{"compound": "Rh5Pt4 intermetallic", "space_group": "I4/mmm, tetragonal", "method": "r²SCAN", "cell volume V (Z = 2) [Å³]": 259.4}
{"compound": "TaTe2H", "space_group": "R3m, rhombohedral", "method": "r2SCAN+D3(BJ)", "conventional cell volume (hexagonal axes) [Å³]": 245.5, "number of formula units Z": 3, "volume per atom [Å³]": 20.46}
{"compound": "Sr3SSe2", "space_group": "P-3m1, trigonal", "method": "PBEsol+D3(BJ)", "volume of the unit cell [Å³]": 166.1, "number of formula units Z": 1}
{"compound": "strontium arsenide (Sr3As4)", "space_group": "Fdd2, orthorhombic", "method": "r2SCAN+rVV10", "unit cell volume (Z = 8) [Å³]": 1584, "volume per atom [Å³]": 28.28}
{"compound": "barium osmium oxide (BaOs2O6)", "space_group": "P4/m, tetragonal", "method": "r²SCAN", "volume of the unit cell (Z = 5) [Å³]": 581.9}
{"compound": "strontium tin selenide (Sr3Sn2Se5)", "space_group": "C2/m, monoclinic", "method": "r2SCAN+rVV10", "volume of the unit cell (40 atoms) [Å³]": 1170, "volume per atom [Å³]": 29.25}
{"compound": "lutetium silver antimonide (LuAgSb2)", "space_group": "P4/nmm, tetragonal", "method": "r²SCAN", "volume of the unit cell [Å³]": 190.7, "number of formula units Z": 2}
{"compound": "cesium rubidium bismuth fluoride (Cs2RbBiF6)", "space_group": "Fm-3m, cubic", "method": "PBEsol", "unit cell volume [Å³]": 956.4, "number of atoms in the cell": 40}
{"compound": "lanthanum palladium germanide (LaPdGe)", "space_group": "I4_1md, tetragonal", "method": "r²SCAN", "cell volume (Z = 4) [Å³]": 277.9}
{"compound": "WC-type ZrSe", "space_group": "P-6m2", "method": "r²SCAN", "cell volume [Å³]": 40.24, "number of atoms in the cell": 2, "volume per atom [Å³]": 20.12}
{"compound": "barium hexafluoronickelate(IV)", "space_group": "R-3m, rhombohedral", "method": "r²SCAN", "unit cell volume (hexagonal axes) [Å³]": 323.3, "number of atoms in the cell": 24}
{"compound": "CrRh3 intermetallic", "space_group": "Pm-3m, cubic", "method": "r²SCAN", "conventional cell volume [Å³]": 54.31, "number of atoms in the cell": 4}